Calculated properties

Q: What does PBEsol give for Ru2CuNi [P3m1]?
A: The unit cell volume is 49.48 Å³, the number of formula units Z is 1 and the volume per atom is 12.37 Å³.

Task: estimate the PBEsol result for CSi₃ [No. 156].
Answer: conventional cell volume (Z = 1) 57.72 Å³ and volume per atom 14.43 Å³

Task: estimate the MACE-MPA-0 (machine-learned potential) result for Cd₃STe₂ [No. 5].
Answer: volume of the conventional unit cell 347.4 Å³ and number of formula units Z 2

Q: What does r2SCAN give for InGa₆As₇ [No. 160]?
A: The unit cell volume (hexagonal axes) is 989.0 Å³ and the number of atoms in the cell is 42.

Q: What does r²SCAN+rVV10 give for Ti₂NbIn [No. 131]?
A: The volume of the conventional unit cell is 144.3 Å³ and the number of atoms in the cell is 8.

Q: What does r2SCAN give for Mg₂Rh₂Al [No. 127]?
A: The cell volume V is 163.7 Å³, the number of atoms in the cell is 10 and the volume per atom is 16.37 Å³.

Task: estimate the r2SCAN result for SrTh₂PN₅ [No. 140].
Answer: unit cell volume 510.1 Å³ and number of formula units Z 4

Q: What does r2SCAN give for pyrite-type NiS2 [Pa-3]?
A: The unit cell volume (12 atoms) is 184.8 Å³.

Task: estimate the SevenNet-0 (machine-learned potential) result for LaYGa2O6 [P4/mmm].
Answer: volume of the conventional unit cell (Z = 1) 116.3 Å³

Task: estimate the r²SCAN+rVV10 result for Pt₃NbSe₂Te₆ [No. 156].
Answer: cell volume V (Z = 1) 298.6 Å³

Task: estimate the r2SCAN result for Sn4Si [R-3m].
Answer: unit cell volume (hexagonal axes) 961.5 Å³ and number of formula units Z 6

Task: estimate the PBE result for Ga₂PAs [No. 156].
Answer: unit cell volume 88.94 Å³, number of formula units Z 1 and volume per atom 22.24 Å³